Calculations on Ge in place of Ga at the interface of Au(001) on β-Ga2O3(100) (2.83×10¹⁴ per cm²) with hybrid DFT (HSE06) (remark: a lone dopant may differ; an idealized interface; the same calculation in r2SCAN failed its lab check on Si and Ge) yield a segregation energy (from the interior of β-Ga2O3) of -0.56 eV and a shift of the electron barrier (doped less clean) of 0.16 eV.

Calculations on oxygen on an interstitial interface site of a NiSi(010) film on Si(001) (1.69×10¹⁴ cm⁻²) with DFT (r2SCAN) (remark: another sort of site lies lower; an idealized interface; this method failed its lab check) yield a segregation energy (from the interior of Si) of -0.45 eV, a segregation energy (from the interior of NiSi) of -2.88 eV, a partition energy (inside NiSi less inside Si) of 2.43 eV and a shift of the electron barrier (doped less clean) of -0.03 eV.

Calculations on Ge in place of In at the interface of TiN(001) on InP(001) (1.43×10¹⁴ per cm²) with hybrid DFT (HSE06) (remark: a nearly equal site gives another shift; an idealized interface; the same calculation in r2SCAN failed its lab check on Si and Ge) yield a segregation energy (from the interior of InP) of -0.47 eV.

With DFT (r2SCAN), we obtain for S in place of C at the interface of TiC(111) on 4H-SiC(0001) (3.05×10¹⁴ per cm²) (remark: a lone dopant may differ; an idealized interface; this method failed its lab check on Si and Ge) a segregation energy (from the interior of 4H-SiC) of -3.27 eV, a segregation energy (from the interior of TiC) of 0.18 eV, a partition energy (inside TiC less inside 4H-SiC) of -3.45 eV and a shift of the electron barrier (doped less clean) of -0.10 eV.